Simulation summary

| Formula | Symmetry | System | Method | Remark | Result | observed |
|---|---|---|---|---|---|---|
| Gd2S3-type yttrium sesquioxide | #62 | electron carriers | r2SCAN + spin-orbit coupling | - | thermoelectric power at room temperature and a carrier density of 1e+18 cm⁻³ -444 μV/K; thermoelectric power at room temperature and a carrier density of 1e+19 cm⁻³ -251 μV/K; thermoelectric power at room temperature and a carrier density of 1e+20 cm⁻³ -93 μV/K; thermoelectric power at room temperature and a carrier density of 1e+21 cm⁻³ -21 μV/K | - |
| tantalum diarsenide (TaAs2) | #12 | - | r2SCAN | - | minimum first-shell distance around As 2.431 Å; maximum first-shell bond length around arsenic 2.878 Å | - |
| stannite copper cadmium germanium selenide | #121 | - | r2SCAN + spin-orbit coupling | The undoped crystal's own electrons and holes change the coefficient by 10 μV/K or more up to 10¹⁹ per cm³ at 300 K, up to 10¹⁹ at 600 K and up to 10²⁰ at 900 K, and the second set's often at heavier doping and lower temperature too. Those values, of which some even have their sign reversed, hang on the gap, and on giving electrons and holes the same relaxation time. r2SCAN usually makes a gap too narrow. HSE06 gives these bands a gap of 0.82 eV | ratio of electrical conductivity to relaxation time at room temperature without doping 0.13 ×10¹⁸ per Ω m s; ratio of electrical conductivity to relaxation time at 600 K without doping 0.82 ×10¹⁸ per Ω m s; ratio of electrical conductivity to relaxation time at 900 K without doping 2.0 ×10¹⁸ per Ω m s | - |
| Ir3Ge7 (110)/InGaAs2 (112) [zincblende (110)], coincidence cell 3 | - | - | r2SCAN+rVV10 | this method failed a lab check: work of separation | ideal work of separation 1.58 J/m^2 | - |
| ErVO4 | I41/amd | - | PBE+D3 | - | a-axis lattice constant 7.083 Å; c-axis lattice parameter 6.249 Å | a = 7.06, c = 6.24 Å (ZrSiO4 type) |
| gallium mononitride (GaN) | - | (Li_i–Li_Ga) defect complex | HSE06 | - | E_b for (Li_Ga-Li_i)[+] from Li_Ga[0] + Li_i[+] (energy cost of separating the pair) 0.80 eV; E_b for (Li_Ga-Li_i)[0] from Li_Ga[-] + Li_i[+] (energy cost of separating the pair) 1.17 eV; E_b for (Li_Ga-Li_i)[-] from Li_Ga[2-] + Li_i[+] (energy cost of separating the pair) 1.76 eV | - |
| K3Ce3HfSe8 | #166 | - | r2SCAN+rVV10 | - | shortest Hf–Se distance 2.72 Å; shortest Ce–Se distance 2.96 Å; shortest K–Se distance 3.28 Å | - |
| CaBiOsO6 | #163 | - | r2SCAN | - | average Bader volume of Ca 12.4 Å^3; average Bader volume of Bi 16.6 Å^3; average Bader volume of Os 9.7 Å^3; average Bader volume of O 14.4 Å^3 | - |
| In3Sn | Immm | - | r2SCAN | - | interband part of Im ε(ω) at a photon energy of 3 eV 4.6; interband part of Im ε(ω) at a photon energy of 5 eV 1.4 | - |
| Sc3AuIn2Al3 | P-62m | - | PBEsol | - | lowest zone-center optical phonon frequency (negative if imaginary) 80.16 cm⁻¹; basal-plane resistivity due to electron-phonon scattering at room temperature 38.02 μΩ·cm; phonon-limited resistivity along the c axis at room temperature 47.47 μΩ·cm; e-ph coupling constant 0.283; electronic mean free path ℓ at room temperature 6.233 nm | - |
| CsRb3Hg2Pb2 | #6 | - | r2SCAN shifted to the HSE06 gap + spin-orbit coupling | - | computed blueshift of the absorption onset from the bandgap 0.24 eV; direct-transition absorption onset at α = 10 × 10⁴ cm⁻¹ 1.25 eV; α at 589 nm (direct transitions only) 66 per μm; limiting efficiency of a 0.5-micrometre-thick solar cell based on the direct absorption spectrum 12.9 % | - |
| Cu2MgSiTeSe3 | #8 | - | HSE06 + spin-orbit coupling | - | intrinsic electrical conductivity in the most conductive direction divided by the relaxation time at 900 K 0.00015 ×10¹⁸ per Ω m s; undoped σ/τ along the second-best conducting axis at 900 K 0.00011 ×10¹⁸ per Ω m s; lowest principal conductivity over scattering time at 900 K without doping 8.4e-05 ×10¹⁸ per Ω m s | - |
| C14H14N12O6Zn | #2 | S_O center, Wyck. 2i, x/a = 0.06, y/b = 0.77, z/c = 0.06 | r2SCAN+rVV10 with HSE06 band edges | - | 0–0 transition energy for electron capture starting from charge state +1 3.62 eV; relaxation energy for electron capture in charge state +1 0.49 eV; mean phonon energy E_ph for capture of an electron by the +1 charge state 78 meV; vertical emission energy for radiative electron capture by the +1 state 3.13 eV; emission FWHM at room temperature for electron capture in charge state +1 0.49 eV | - |
| YScO2S(100) slab | #99 | top layer half a plane of YO, then ScOS | r2SCAN | - | Δz of surface Y (positive away from the slab center) -0.30 Å; Δz of surface O (positive away from the slab center) -0.02 Å | - |
| CdPbBi2 | #122 | - | LDA | - | Debye temperature Θ_D from the average sound velocity 118.9 K | - |
| La2Pd3Zn2 | #63 | - | r2SCAN | - | L* (CIELAB colour) 75; CIELAB a* 4; color parameter b* 2; chroma in the CIE L*a*b* colour space 4 | - |